[HSE06+D3] SrSnS₃ (Pnma, #62): magnetic moment per formula unit = 0.00 μB
[WC] Bi₂RuAlO₆ (Fm-3m, #225) (remark: doubtful; another spin order may be lower): magnetic moment per formula unit = 0.60 μB